First-principles data

InGa₃Sb₄ (P4̄3m), Ta-for-In substitution
functional: the study of a defect in HSE06 (with r2SCAN+rVV10's lattice and size correction)
donor level below the CBM (HSE06): 0.43 eV
ionisation energy of the defect's deepest level with respect to the nearer band edge (HSE06): 0.09 eV

Zn₂GaPN₄ (I4̄), Cu-for-Ga substitution
functional: the study of a defect in HSE06 (with r2SCAN's lattice and size correction)
donor level below the CBM (HSE06): 3.52 eV
HSE06 defect acceptor level above the VBM: 1.04 eV
ionisation energy of the defect's deepest level with respect to the nearer band edge (HSE06): 1.13 eV